First-principles data

Task: estimate the DFT (r2SCAN) result for rhombohedral Ag6MgF12 in #148.
Answer: V_zz at the Ag nucleus -9.84 ×10²¹ V/m², (V_xx − V_yy)/V_zz at the Ag site 0.71, V_zz at the Mg nucleus 0.47 ×10²¹ V/m², (V_xx − V_yy)/V_zz at the Mg site 0.00, Mg quadrupolar coupling magnitude 2.24 MHz and max. NQR freq. (Mg) 0.672 MHz

Task: estimate the r2SCAN+U result for triclinic CuSn(BO3)2 in #2.
Answer: V_zz at the Cu nucleus -22.2 ×10²¹ V/m², (V_xx − V_yy)/V_zz at the Cu site 0.02, Cu quadrupolar coupling magnitude 118 MHz, max. NQR freq. (Cu) 59.1 MHz, V_zz at the Sn nucleus -9.52 ×10²¹ V/m² and (V_xx − V_yy)/V_zz at the Sn site 0.15

Q: What does DFT (r2SCAN) give for tetragonal YNi4P2 in #136?
A: The V_zz at the P nucleus is 2.56 ×10²¹ V/m² and the (V_xx − V_yy)/V_zz at the P site is 0.73.

Task: estimate the r2SCAN+rVV10 result for C18H36La2O18S6 in P-1.
Answer: V_zz at the La nucleus 5.75 ×10²¹ V/m², (V_xx − V_yy)/V_zz at the La site 0.70, La quadrupolar coupling magnitude 28.6 MHz and max. NQR freq. (La) 5.82 MHz

Q: What does r2SCAN+U give for triclinic CoMnO4 in #2?
A: The V_zz at the Co nucleus is -11.8 ×10²¹ V/m², the (V_xx − V_yy)/V_zz at the Co site is 0.20, the Co quadrupolar coupling magnitude is 120 MHz, the max. NQR freq. (Co) is 25.5 MHz, the V_zz at the Mn nucleus is 1.49 ×10²¹ V/m² and the (V_xx − V_yy)/V_zz at the Mn site is 0.08.

Task: estimate the r2SCAN+U result for monoclinic KFe(SO5)(SO4) in #11.
Answer: V_zz at the K nucleus -1.41 ×10²¹ V/m², (V_xx − V_yy)/V_zz at the K site 0.79, K quadrupolar coupling magnitude 2.06 MHz, max. NQR freq. (K) 1.13 MHz, V_zz at the Fe nucleus -8.67 ×10²¹ V/m² and (V_xx − V_yy)/V_zz at the Fe site 0.82

Task: estimate the r2SCAN+U result for SrFeSi4O10 in P4/ncc.
Answer: V_zz at the Si nucleus -3.01 ×10²¹ V/m² and (V_xx − V_yy)/V_zz at the Si site 0.28

Q: What does DFT (r2SCAN) give for tetragonal LaY6In in #123?
A: The V_zz at the La nucleus is 4.38 ×10²¹ V/m², the (V_xx − V_yy)/V_zz at the La site is 0.00, the La quadrupolar coupling magnitude is 21.8 MHz, the max. NQR freq. (La) is 4.68 MHz, the V_zz at the In nucleus is 3.53 ×10²¹ V/m² and the (V_xx − V_yy)/V_zz at the In site is 0.00.

Task: estimate the DFT (r2SCAN) result for Zr3C2As in P63/mmc.
Answer: V_zz at the C nucleus 0.30 ×10²¹ V/m², (V_xx − V_yy)/V_zz at the C site 0.00, V_zz at the As nucleus -4.63 ×10²¹ V/m², (V_xx − V_yy)/V_zz at the As site 0.00, As quadrupolar coupling magnitude 34.8 MHz and max. NQR freq. (As) 17.4 MHz

Q: What does DFT (r2SCAN) give for monoclinic KLaCr2O8 in #14?
A: The V_zz at the K nucleus is 1.06 ×10²¹ V/m², the (V_xx − V_yy)/V_zz at the K site is 0.47, the K quadrupolar coupling magnitude is 1.54 MHz, the max. NQR freq. (K) is 0.798 MHz, the V_zz at the La nucleus is 11.0 ×10²¹ V/m² and the (V_xx − V_yy)/V_zz at the La site is 0.70.

Task: estimate the r2SCAN+rVV10 result for monoclinic Tl3BSe2S in #11.
Answer: V_zz at the S nucleus -6.15 ×10²¹ V/m², (V_xx − V_yy)/V_zz at the S site 0.61, S quadrupolar coupling magnitude 10.3 MHz and max. NQR freq. (S) 5.47 MHz

Q: What does DFT (r2SCAN) give for Sc2MoInC in P4/mmm?
A: The V_zz at the C nucleus is -2.38 ×10²¹ V/m² and the (V_xx − V_yy)/V_zz at the C site is 0.00.

Q: What does r2SCAN+U give for LiV2F6 in P42/mnm?
A: The V_zz at the Li nucleus is -0.05 ×10²¹ V/m², the (V_xx − V_yy)/V_zz at the Li site is 0.31, the Li quadrupolar coupling magnitude is 0.051 MHz, the max. NQR freq. (Li) is 0.026 MHz, the V_zz at the V nucleus is -4.65 ×10²¹ V/m² and the (V_xx − V_yy)/V_zz at the V site is 0.39.

Task: estimate the DFT (r2SCAN) result for Sc4NiRh2Ga in R-3m.
Answer: V_zz at the Ni nucleus 0.60 ×10²¹ V/m², (V_xx − V_yy)/V_zz at the Ni site 0.00, Ni quadrupolar coupling magnitude 2.34 MHz, max. NQR freq. (Ni) 1.17 MHz, V_zz at the Rh nucleus -0.27 ×10²¹ V/m² and (V_xx − V_yy)/V_zz at the Rh site 0.00

Task: estimate the DFT (r2SCAN) result for tetragonal Sc2CoZnC in #123.
Answer: V_zz at the C nucleus -2.01 ×10²¹ V/m² and (V_xx − V_yy)/V_zz at the C site 0.00

Task: estimate the r2SCAN+rVV10 result for monoclinic BaCa3Ni2 in #12.
Answer: V_zz at the Ba nucleus 8.64 ×10²¹ V/m², (V_xx − V_yy)/V_zz at the Ba site 0.60, Ba quadrupolar coupling magnitude 49.3 MHz and max. NQR freq. (Ba) 26.1 MHz

Q: What does DFT (r2SCAN) give for orthorhombic K2CdSn in #63?
A: The V_zz at the Sn nucleus is -4.95 ×10²¹ V/m² and the (V_xx − V_yy)/V_zz at the Sn site is 0.77.

Q: What does DFT (r2SCAN) give for tetragonal PbTh2N2 in #139?
A: The V_zz at the N nucleus is 0.44 ×10²¹ V/m², the (V_xx − V_yy)/V_zz at the N site is 0.00, the N quadrupolar coupling magnitude is 0.218 MHz and the max. NQR freq. (N) is 0.163 MHz.

Q: What does r2SCAN+rVV10 give for Zn3AsI3 in Pm?
A: The V_zz at the As nucleus is 2.25 ×10²¹ V/m², the (V_xx − V_yy)/V_zz at the As site is 0.75, the As quadrupolar coupling magnitude is 16.9 MHz and the max. NQR freq. (As) is 9.23 MHz.

Q: What does r2SCAN+rVV10 give for monoclinic NpOBr2 in #8?
A: The V_zz at the O nucleus is -3.13 ×10²¹ V/m², the (V_xx − V_yy)/V_zz at the O site is 0.24, the O quadrupolar coupling magnitude is 1.94 MHz and the max. NQR freq. (O) is 0.575 MHz.

Q: What does r2SCAN+rVV10 give for rhombohedral KNaPb2Cl6 in #146?
A: The V_zz at the K nucleus is 1.16 ×10²¹ V/m², the (V_xx − V_yy)/V_zz at the K site is 0.00, the K quadrupolar coupling magnitude is 1.70 MHz, the max. NQR freq. (K) is 0.848 MHz, the V_zz at the Na nucleus is 0.171 ×10²¹ V/m² and the (V_xx − V_yy)/V_zz at the Na site is 0.00.

Q: What does r2SCAN+rVV10 give for hexagonal Ba3Sr3Sb2P4 in #189?
A: The V_zz at the P nucleus is 12.1 ×10²¹ V/m² and the (V_xx − V_yy)/V_zz at the P site is 0.00.

Q: What does r2SCAN+rVV10 give for Tl3BiSn2Te6 in C2/m?
A: The V_zz at the Bi nucleus is -1.98 ×10²¹ V/m², the (V_xx − V_yy)/V_zz at the Bi site is 0.72, the Bi quadrupolar coupling magnitude is 20.2 MHz, the max. NQR freq. (Bi) is 3.21 MHz, the V_zz at the Sn nucleus is 1.37 ×10²¹ V/m² and the (V_xx − V_yy)/V_zz at the Sn site is 0.64.

Task: estimate the DFT (r2SCAN) result for LaCo2Al in P63/mmc.
Answer: V_zz at the La nucleus -12.3 ×10²¹ V/m², (V_xx − V_yy)/V_zz at the La site 0.00, La quadrupolar coupling magnitude 61.1 MHz, max. NQR freq. (La) 13.1 MHz, V_zz at the Co nucleus 6.48 ×10²¹ V/m² and (V_xx − V_yy)/V_zz at the Co site 0.00